First-principles data

Formula	Space group	Method	Result
tetragonal Bi2Sr2RbK	P4mm, no. 99	MACE-MPA-0 (machine-learned potential)	highest Γ-point phonon frequency of the simulation cell 127.7 cm-1; mixing enthalpy with respect to P4/nmm RbSrBi and P4/nmm KSrBi 2.091 meV atom⁻¹
rhombohedral CSbO3	R-3m, no. 166	r2SCAN+D3(BJ)	highest Γ-point phonon frequency of the simulation cell 1506 cm-1